With r2SCAN+rVV10, we obtain for a two-dimensional (2D) nanosheet of PdS₂Se₄V₂ (space group C2/m) (2-layer slab) a cleavage energy Ecl of 0.45 J/m2.
Calculations on a sheet of TiS5 (space group Cmcm) (2 layers) with MACE-MPA-0+D3(BJ) (machine-learned potential) yield a cleavage energy Ecl of 0.37 J/m2.
With r2SCAN+D3(BJ), we obtain for a two-dimensional (2D) nanosheet of PdPt₃Se₈ (space group R3̄m) (thickness 1 layer) a cleavage energy Ecl of 0.39 J/m2.
With LDA, we obtain for a two-dimensional (2D) nanosheet of BBiCaS₄ (space group C2/m) (thickness 1 layer) a cleavage energy Ecl of 0.33 J/m2.
Calculations on a two-dimensional (2D) nanosheet of GaInS₂ (space group Cm) (2-layer slab) with rev-vdW-DF2 yield a cleavage energy Ecl of 0.42 J/m2.
Calculations on a two-dimensional (2D) nanosheet of CNbSe₂Ta (space group P3m1) (3-layer slab) with rev-vdW-DF2 (remark: doubtful) yield a cleavage energy Ecl of 0.48 J/m2.
Calculations on a two-dimensional (2D) nanosheet of BNbSe (space group R3̄m) (2-layer slab) with r2SCAN+D3(BJ) yield a cleavage energy Ecl of 0.48 J/m2.
With optPBE-vdW, we obtain for a sheet of ilmenite-type SnTiO3 (space group R-3) (1 layer) a cleavage energy Ecl of 0.21 J/m2.
Calculations on a two-dimensional (2D) nanosheet of Hf₄SSe₉Ti (space group Cm) (thickness 1 layer) with rVV10 (remark: doubtful: differences from other cells or methods may come from unequal k-meshes, smearings or other settings) yield a cleavage energy Ecl of 0.40 J/m2.
With r2SCAN+D3(BJ), we obtain for a two-dimensional (2D) nanosheet of GeSSe₇Sn₃ (space group Cm) (2-layer slab) a cleavage energy Ecl of 0.32 J/m2.
With rVV10, we obtain for a sheet of SiBiTe3 (space group R-3) (2 layers) a cleavage energy Ecl of 0.37 J/m2.
With r2SCAN+rVV10, we obtain for a two-dimensional (2D) nanosheet of Bi₂Ga₂Sb₂Te₉ (space group C2/m) (thickness 1 layer) a cleavage energy Ecl of 0.30 J/m2.
Calculations on a two-dimensional (2D) nanosheet of In₃Se₄ (space group R3̄m) (thickness 1 layer) with rVV10 yield a cleavage energy Ecl of 0.39 J/m2.
With r2SCAN+D3(BJ), we obtain for a two-dimensional (2D) nanosheet of In₂SeTe (space group P3̄m1) (thickness 1 layer) a cleavage energy Ecl of 0.25 J/m2.
With rVV10, we obtain for a two-dimensional (2D) nanosheet of HfS₂Se₂V (space group Cm) (thickness 1 layer) a cleavage energy Ecl of 0.41 J/m2.
Calculations on a two-dimensional (2D) nanosheet of ClSbSe (space group C2/m) (4-layer slab) with PET-MAD-S 1.6+D3(BJ) (machine-learned potential) yield a cleavage energy Ecl of 0.30 J/m2.